Simulation summary

AgAsSe2 in P3m1 was studied in r²SCAN+rVV10, where its mean electron mass equals 0.17 m_e.
Rb3YPu2S6 in No. 12 was studied in r²SCAN+rVV10, where its mean Bader charge (Rb) equals 0.80 e, its mean Bader charge (Y) equals 2.03 e, its mean Bader charge (Pu) equals 1.83 e and its mean Bader charge (S) equals -1.35 e.
Within LDA, GaBiO4 in No. 65 (remark: without LO-TO splitting) is found to have a top optical phonon of 721 cm-1.
CdHgS2 in No. 123 was studied in HSE06, where its calculated band gap equals 0.0 eV.
BiAl2SbO8 in No. 65 was studied in r²SCAN, where its elastic constant (C44) equals 147 GPa, its elastic constant (C55) equals 92.5 GPa and its elastic constant (C66) equals 60.0 GPa.
Within r²SCAN+U, Tl4TiSnO6 in No. 31 is found to have a bulk modulus of 18 GPa.
ScAg4 on diamond(110) was studied in r²SCAN with HSE06 band edges (remark: this method failed its lab check), where its electron barrier equals 4.22 eV and its hole barrier equals 1.08 eV.
Ti2Fe3Sn in P63/mmc was studied in r²SCAN, where its states at the Fermi level equals 0.46 per eV per atom.